Computed values

1. Ni3Mn2As3 in No. 193: DFT-r2SCAN ρ 7.28 g cm⁻³, energy relative to competing phases 139 meV atom⁻¹, E_coh per atom 3.87 eV per atom, density of states at the Fermi level 0.46 per eV per atom
2. PdP2O6 in No. 53: DFT-r2SCAN ρ 3.59 g cm⁻³, energy relative to competing phases -44 meV atom⁻¹, E_coh per atom 4.97 eV per atom
3. YAsTe in No. 63: DFT-PBE ρ 5.37 g cm⁻³, E_coh per atom 4.31 eV per atom, density of states at the Fermi level 0.37 per eV per atom
4. GeH2Cl2 in No. 36: rev-vdW-DF2 ρ 2.22 g cm⁻³, energy relative to competing phases 78 meV atom⁻¹
5. Cd2Pd3TiH in No. 123: DFT-r2SCAN ρ 9.75 g cm⁻³, energy relative to competing phases 61 meV atom⁻¹, E_coh per atom 3.52 eV per atom, density of states at the Fermi level 0.38 per eV per atom
6. LiYSe2 in Cm: DFT-r2SCAN ρ 4.51 g cm⁻³, energy relative to competing phases 16 meV atom⁻¹, E_coh per atom 4.63 eV per atom
7. Co2LaSe2 in No. 139: DFT-r2SCAN ρ 7.72 g cm⁻³, energy relative to competing phases 455 meV atom⁻¹, E_coh per atom 4.47 eV per atom, density of states at the Fermi level 0.51 per eV per atom
8. Li2Cu5S5 in R3m: DFT-r2SCAN ρ 4.29 g cm⁻³, E_coh per atom 3.66 eV per atom, density of states at the Fermi level 0.65 per eV per atom